Computed values

Crystal & Space group & System & Theory & Remark & Result \\
\hline
monoclinic CuCeLaS$_{4}$ & #11 & - & DFT-r2SCAN & - & mean Bader charge (La) 1.93 e; mean Bader charge (Ce) 1.89 e; mean Bader charge (Cu) 0.49 e; mean Bader charge (S) -1.08 e \\
K2AgYBr6 & P21/c & - & r2SCAN+rVV10 & - & electron density of states mass 1.4 m_e; effective density of conduction states at 300 K 4e+19 per cm³; distance to the next conduction band 0.00 eV; hole mass 2.4 m_e; hole density of states mass 6.0 m_e; effective density of valence states at 300 K 3.7e+20 per cm³ \\
rhombohedral La2NiMnO6 & R-3 & (11-20) surface, ending in O over O and O & r2SCAN+U & - & moment within spheres of topmost atoms (Ni) 1.62 μB; moment within spheres of topmost atoms (Mn) 2.61 μB \\
triclinic WFeLaCaO$_{6}$ & #1 & - & r2SCAN+U & - & elastic constant (C11) 236 GPa; elastic constant (C12) 143 GPa; elastic constant (C13) 98.2 GPa; elastic constant (C22) 225 GPa; elastic constant (C23) 109 GPa; elastic constant (C33) 217 GPa \\
CuCd2(PO4)2 & P-1 & - & r2SCAN shifted to the HSE06 gap & - & refractive index at 589 nm (at 23° from c) 1.67; refractive index at 589 nm (at 30° from b) 1.75; refractive index at 589 nm (at 48° from a) 1.78 \\
orthorhombic ZnCaH$_{4}$ & #63 & - & DFT-r2SCAN & - & energy above hull 15 meV/atom; cohesive energy 2.50 eV/atom; density 2.50 g/cm³ \\
monoclinic CdMg$_{2}$Te$_{3}$ & #9 & - & a thermal average over PBEsol's bands (fitted to HSE06's, with spin-orbit coupling) & - & holes' conductivity mass on HSE06's bands 0.795 mₑ \\
orthorhombic GaRuAl & #63 & same cell size and shape as MgRuGa & optB88-vdW & doubtful: the average over energy may be far from the value at the Fermi level itself, and can even change the other way & density of states within about 0.2 eV of the Fermi level 0.349 states/eV per atom \\
orthorhombic Cr$_{5}$V$_{3}$ & #65 & neutral chromium vacancy defect (site 1 of 3), supercell of 32 atoms & DFT-PBEsol & - & density of states within about 0.4 eV of the Fermi level 0.918 states/eV per atom \\
RbNaCa2Cl6 & R3 & - & r2SCAN+rVV10 & - & formation energy -2.56 eV per atom \\
C10H9CuN3O6PV & P-1 & - & r2SCAN+rVV10 & - & elastic constant (C44) 11.7 GPa; elastic constant (C55) 8.9 GPa; elastic constant (C66) 6.3 GPa; elastic constant (C14) -2.5 GPa; elastic constant (C15) -3.3 GPa; elastic constant (C16) -1.8 GPa \\
trigonal Al$_{3}$In$_{3}$Sb$_{2}$As$_{4}$ & #156 & -3% (11$\bar{2}$0) biaxial strain & MACE-MPA-0 (machine-learned potential) & - & lowest optical phonon at the zone centre (negative if imaginary) 27.27 cm⁻¹ \\
LaRu2C2 & Fddd & - & DFT-r2SCAN & - & mean Bader charge (La) 1.51 e; mean Bader charge (Ru) 0.26 e; mean Bader charge (C) -1.01 e \\
orthorhombic GdRbSiS$_{4}$ & #62 & - & r2SCAN+rVV10 & - & electrons per atom (filled shells, S 3p) 4.8; band centre from the valence band top (filled shells, S 3p) -1.96 eV \\
trigonal MgYTlBr$_{6}$ & #163 & - & r2SCAN+rVV10 & - & electron density of states mass 1.4 m_e; effective density of conduction states at 300 K 4.3e+19 per cm³; distance to the next conduction band 0.00 eV; hole mass 0.90 m_e; hole density of states mass 0.87 m_e; effective density of valence states at 300 K 2e+19 per cm³ \\
rhombohedral AlCu$_{2}$Co$_{2}$ & #166 & - & DFT-HSE06 & doubtful: it includes the strain energy of another functional's geometry & formation energy 0.33 eV per atom \\